formula	symmetry	theory	volume of the unit cell [Å³]	number of formula units Z
ZrAgInSn	Pmmm	vdW-DF-cx	82.03	1